{"compound": "AuRbI2", "space_group": "R-3m, rhombohedral", "method": "r2SCAN shifted to the HSE06 gap + SOC", "direct-transition absorption onset at α = 1 × 10⁴ cm⁻¹ [eV]": 4.37, "computed E_onset − E_g [eV]": 0.59, "direct-transition absorption onset at α = 10 × 10⁴ cm⁻¹ [eV]": 4.73, "direct absorption coefficient at 589 nm [per μm]": 0.00, "ideal solar cell efficiency for a 0.5 μm thick absorber with direct absorption only [%]": 0.0}
{"compound": "Mg3CaSiN4", "space_group": "I4_1/a, tetragonal", "system": "hole self-trapping", "method": "r2SCAN", "polaron binding energy [eV]": 0.24, "level position above the VBM [eV]": 1.02, "lattice distortion energy [eV]": 0.78}
{"compound": "Zn4Te3Se", "space_group": "P-43m", "method": "r2SCAN and r2SCAN+rVV10", "electronic contribution to the dielectric constant": 7.52, "ε_ionic": 2.69, "index of refraction": 2.74, "optical anisotropy Δn": 0.000, "reflectance in the transparent region below the gap": 0.217, "electronic polarisability [Å³ per formula unit]": 34.9}
{"compound": "MgRaPH", "space_group": "P3m1, trigonal", "system": "+0.5% biaxial strain parallel to (0001)", "method": "PET-MAD-S 1.6+D3(BJ) (machine-learned potential)", "remark": "without LO-TO splitting", "maximum zone-center phonon frequency (no LO-TO splitting) [cm-1]": 1040}
{"compound": "Na2Ti5O10", "space_group": "Cmcm", "system": "(001) surface", "method": "r2SCAN", "surface ionization potential [eV]": 1.39}
{"compound": "Fe2Cs8O7", "space_group": "P2_1/c, monoclinic", "method": "HSE06", "computed band gap E_g [eV]": 3.02}
{"compound": "PdNO2Cl6", "space_group": "Cmmm, orthorhombic", "system": "external pressure of 1.5 GPa", "method": "rVV10", "magnetic moment per atom [μB/atom]": 0.09}
{"compound": "Mo2Ni5Ir2", "space_group": "P-1", "method": "r2SCAN", "Mo 4d partial density of states at the Fermi level per eV per Mo atom": 0.77, "Ni 3d partial density of states at the Fermi level per eV per Ni atom": 0.80, "Ir 5d partial density of states at the Fermi level per eV per Ir atom": 0.71}
{"compound": "Hf2Nb4C3P3", "space_group": "C2/c", "method": "r2SCAN", "formation energy from the elements [eV atom⁻¹]": -1.02}
{"compound": "hexagonal ZnTe", "space_group": "P6_3mc, hexagonal", "method": "r2SCAN+rVV10", "band-gap shift per unit pressure [meV/GPa]": 97.6, "computed slope of E_g versus the natural logarithm of volume [eV]": -5.07, "computed slope of the minimum direct gap vs. ln(V/V_0) [eV]": -5.07, "inverse volume compressibility [GPa]": 51.9, "lab value": "ZnTe (F-43m): pressure slope of the gap = 83 meV/GPa; ZnTe (cubic ZnS type, F-43m): bulk modulus = 51 GPa (mean cation polyhedral modulus, equals crystal's by symmetry)"}
{"compound": "Bi4Sr11Sb6", "space_group": "I4/mmm, tetragonal", "method": "r2SCAN+rVV10", "atomic volume [A^3/atom]": 34.8}
{"compound": "Mg4TeSe2S", "space_group": "P-4m2, tetragonal", "system": "T = 300 K", "method": "r2SCAN+rVV10", "lattice thermal conductivity along the a axis [W/m·K]": 11, "lattice thermal conductivity along [010] [W/m·K]": 11, "κ_L,c [W/m·K]": 6.2}
{"compound": "Cu3AsSe2S2", "space_group": "C2, monoclinic", "system": "conduction-band electrons", "method": "r2SCAN + SOC", "remark": "The undoped crystal's own electrons and holes change the coefficient by 10 μV/K or more up to 10²⁰ per cm³ at 300 K, up to 10²¹ at 600 K and up to 10²¹ at 900 K, and the second set's often at heavier doping and lower temperature too. Those values, of which some even have their sign reversed, hang on the overlap, and on giving electrons and holes the same relaxation time. r2SCAN can close a real gap. HSE06 gives these bands a gap of 0.21 eV", "S (600 K, doping 1e+18 cm⁻³) [μV/K]": 43, "S (600 K, doping 1e+19 cm⁻³) [μV/K]": 42, "S (600 K, doping 1e+20 cm⁻³) [μV/K]": 35, "S (600 K, doping 1e+21 cm⁻³) [μV/K]": -36}
{"compound": "C16H18CdN12O2S2", "space_group": "P-1", "method": "HSE06", "computed band gap E_g [eV]": 3.97}
{"compound": "wurtzite GaN", "system": "sheared by +1.5% between the [0001] and [1-100] axes", "method": "r2SCAN", "wavenumber of the lowest-lying optical phonon at the Brillouin zone centre (negative if imaginary) [cm-1]": 136.2, "isotropic average of the lattice thermal conductivity tensor at 300 K [W/m·K]": 231.9, "κ_L perpendicular to c at 300 K [W/m·K]": 235.8, "lattice thermal conductivity parallel to c (300 K) [W/m·K]": 224.1, "orientation-averaged phonon thermal conductivity at 300 K for isotopically pure material [W/m·K]": 323.1, "lab value": "GaN (P63mc): thermal conductivity = 2 W/(cm K) (single crystal, 1e+18 carriers per cm³, in the basal plane, 298 K, n-type, laser flash), thermal conductivity = 2 W/(cm K) (single crystal, 1e+18 carriers per cm³, along c, 298 K, n-type, laser flash); unstrained GaN (wurtzite, P63mc): thermal conductivity = 2 W/(cm K)"}
{"compound": "La5As4N", "space_group": "I4, tetragonal", "method": "r2SCAN+rVV10 shifted to the HSE06 gap", "long-wavelength index of refraction": 3.80, "electronic contribution to the dielectric constant": 14.4, "real refractive index (589 nm)": 3.16, "birefringence in the long-wavelength limit": 0.311, "Δn(589 nm)": 0.279, "direct-transition absorption onset at α = 1 × 10⁴ cm⁻¹ [eV]": 0.56}